Computed values

| formula | symmetry | method | result |
|---|---|---|---|
| HfNbO6Sr2 | #123 | GGA-PBE | cell volume (10 atoms) 137.9 Å³ |
| BeCdGe2N4 | #82 | r²SCAN | cell volume 177.8 Å³; number of atoms in the cell 16; volume per atom 11.11 Å³ |
| GaIn2P2Sb | #156 | PBE+D3(BJ) | conventional cell volume (Z = 2) 325.3 Å³ |
| AuN2Pa | #166 | r²SCAN | cell volume V (hexagonal axes, Z = 3) 204.8 Å³ |
| Bi4Ga3SiSn4 | #8 | r²SCAN | unit-cell volume (24 atoms) 645.0 Å³ |
| B2 cesium auride | - | SCAN | volume of the unit cell (2 atoms) 77.04 Å³ |
| NiTe2 | Fd-3m | r²SCAN+rVV10 | unit cell volume (Z = 16) 1162 Å³ |
| Ba3Mn2Ge4O14 | C2 | r²SCAN+U | unit-cell volume (Z = 2) 667.0 Å³ |
| Ni3Sc2Sn2 | #115 | r²SCAN | volume of the unit cell 117.2 Å³; number of atoms in the cell 7 |
| iron | #225 | MACE-MPA-0 (machine-learned potential) | cell volume V 41.17 Å³; number of atoms in the cell 4 |
| CdF6W | #12 | r²SCAN+U+rVV10 | unit cell volume (Z = 2) 222.1 Å³ |
| Al6AsBi2Ti15 | #69 | r²SCAN | unit cell volume (96 atoms) 1619 Å³ |
| AgCu2Ni | #164 | WC | cell volume 50.33 Å³; number of formula units Z 1 |
| YCo3NiSn | P2/m | r²SCAN | cell volume 93.88 Å³; number of formula units Z 1 |
| Cu4Se3TeTi | #160 | HSE | conventional cell volume (hexagonal axes, 27 atoms) 571.0 Å³ |
| BaScMg | Imma | vdW-DF2 | unit cell volume (Z = 4) 426.7 Å³ |